Calculated properties

CoGa4Al (space group I4/mcm) | rMS-RPBEl | density of states within about 0.4 eV of the Fermi energy 0.382 states/eV per atom
K4V2O7 (space group C2/m) | HSE06 | calculated minimum vertical gap between the valence and conduction bands 5.12 eV
MgTa2Ir3Sb3 (space group Cc) | r2SCAN | 5p orbital population per Sb atom (occupied states) 3.6 | VBM-referenced center of mass of the occupied Sb 5p partial DOS -3.92 eV
CrPt3Cu2 (space group Cmmm) | r2SCAN | largest magnetic moment from the spin density integrated over an atomic sphere 2.90 μB
In2ZrBr6 (space group P4/mnc), free carriers (electrons) | r2SCAN + spin-orbit coupling | Seebeck coefficient at 600 K and a carrier concentration of 1e+18 cm⁻³ -697 uV/K | Seebeck coefficient at 600 K and a carrier concentration of 1e+19 cm⁻³ -499 uV/K | Seebeck coefficient at 600 K and a carrier concentration of 1e+20 cm⁻³ -304 uV/K | Seebeck coefficient at 600 K and a carrier concentration of 1e+21 cm⁻³ -126 uV/K
Zr3RhO (130) (space group Cmcm) | r2SCAN+rVV10 | surface energy σ 1.93 J/m²
Ba2SiSe4 (space group P21/c) | r2SCAN+rVV10 | mh* along a 0.82 m_e | effective hole mass parallel to b 0.99 m_e | hole effective mass mh* normal to the (001) plane 27 m_e
Ag4SO4 (space group I-42m) | r2SCAN | EFG Vzz (Ag) 10.5 ×10²¹ V/m² | η of the EFG at Ag 0.66 | EFG Vzz (S) -0.09 ×10²¹ V/m² | η of the EFG at S 0.00 | S quadrupolar coupling magnitude 0.157 MHz | highest nuclear quadrupole resonance frequency of sulfur 0.079 MHz
Zr9Mo4Rh (space group P63/mmc) | r2SCAN | interband ε2 at 3 eV 19 | interband ε2 at 5 eV 10
Sr2HoSbO6 (space group P21/c) | r2SCAN | rms vibrational amplitude of Sb in the a direction at 298 K 0.052 Å | √⟨u_b²⟩ of Sb at 298 K 0.052 Å | root-mean-square displacement of antimony along the c axis at 298 K 0.051 Å | rms vibrational amplitude of O in the a direction at 298 K 0.087 Å | √⟨u_b²⟩ of O at 298 K 0.091 Å | root-mean-square displacement of oxygen along the c axis at 298 K 0.088 Å
Ag3Au2Zn3 (space group Pmmm) | r2SCAN | absorption cross section per unit volume of a small sphere in water from 400 to 700 nm 20 μm²/μm³ | absorption cross section per unit volume of a small sphere in water from 700 to 1350 nm 1.1 μm²/μm³
Sc4CoNi2Rh (space group R-3m) | r2SCAN | average volume of scandium atoms by Bader partitioning 10.7 Å³ | average volume of cobalt atoms by Bader partitioning 20.6 Å³ | average volume of nickel atoms by Bader partitioning 20.0 Å³ | average volume of rhodium atoms by Bader partitioning 24.7 Å³